Computed values

Na2Pd3P in No. 212
functional: DFT-r2SCAN
total spin moment per formula unit: 0.00 μB

CrAsPO7 in No. 4
functional: PBE+U
remark: another spin order may be lower
total magnetic moment: 2.0 μB/formula unit